selenium occupying the antimony site at the boundary between the InAs layer and the underlying GaSb(001), 1.33·10¹⁴ at./cm² by r²SCAN => segregation energy from bulk GaSb -0.26 eV
interstitial O at the C49-TiSi$_{2}$(010)/Si$_{0.5}$Ge$_{0.5}$(001) interface, 0.81·10¹⁴ at./cm² by r²SCAN (remark: another sort of site lies lower; an idealized interface; this method failed its lab check) => segregation energy from bulk Si$_{0.5}$Ge$_{0.5}$ -0.38 eV, segregation energy E$_{seg}$ referenced to C49-TiSi$_{2}$ bulk (negative = favors interface) -2.77 eV, change in electron barrier height upon doping 0.06 eV